Within r²SCAN+rVV10, orthorhombic ZrTa2C2 in Immm, #71 is found to have a shear modulus G of 145 GPa and a Young modulus of 358 GPa.
Within DFT (r2SCAN), Cu2ZrTe3 in C2/m is found to have a shear modulus G of 24 GPa and a Young modulus of 61 GPa.
Within DFT (r2SCAN), trigonal Ca2Mg(CO3)3 in P-3c1, #165 is found to have a shear modulus G of 42 GPa and a Young modulus of 109 GPa.
Within DFT (r2SCAN), tetragonal V5Fe4Zn in P4/mmm, #123 is found to have a shear modulus G of 93.3 GPa, a Young modulus of 223 GPa, a Poisson's ratio ν of 0.20, a ρ of 6.85 g cm⁻³, a K of 122 GPa and a universal anisotropy index A^U of 0.15.
tetragonal TiNi9Si2 in P4/mmm, #123 was studied in DFT (r2SCAN), where its shear modulus G equals 108 GPa and its Young modulus equals 280 GPa.
Sr2InIrO6 in C2/m was studied in DFT (r2SCAN), where its shear modulus G equals 53.9 GPa, its Young modulus equals 145 GPa, its Poisson's ratio ν equals 0.35, its ρ equals 7.31 g cm⁻³, its K equals 157 GPa and its universal anisotropy index A^U equals 0.65.
Within DFT (r2SCAN), monoclinic SrMgP2O7 in P21/c, #14 is found to have a shear modulus G of 42.9 GPa, a Young modulus of 106 GPa, a Poisson's ratio ν of 0.24, a ρ of 3.39 g cm⁻³, a K of 66.4 GPa and a universal anisotropy index A^U of 0.37.
BaAg2HfS4 in I222 was studied in r²SCAN+rVV10, where its shear modulus G equals 14.3 GPa, its Young modulus equals 38.6 GPa, its Poisson's ratio ν equals 0.35, its ρ equals 5.56 g cm⁻³, its K equals 41.7 GPa and its universal anisotropy index A^U equals 0.60.
trigonal CaFeTeO6 in P312, #149 was studied in r²SCAN+U, where its shear modulus G equals 51.0 GPa, its Young modulus equals 132 GPa, its Poisson's ratio ν equals 0.29, its ρ equals 4.65 g cm⁻³, its K equals 98.0 GPa and its universal anisotropy index A^U equals 0.80.
Within DFT (r2SCAN), monoclinic MgNbVIr3Sb3 in Cm, #8 is found to have a shear modulus G of 69 GPa and a Young modulus of 180 GPa.
Within DFT (r2SCAN), monoclinic Fe7Al3 in C2/m, #12 is found to have a shear modulus G of 58.4 GPa, a Young modulus of 155 GPa, a Poisson's ratio ν of 0.33, a ρ of 6.36 g cm⁻³, a K of 150 GPa and a universal anisotropy index A^U of 5.4.
Within DFT (r2SCAN), langasite-type Ba3Ga3NbSi2O14 is found to have a shear modulus G of 48 GPa and a Young modulus of 124 GPa.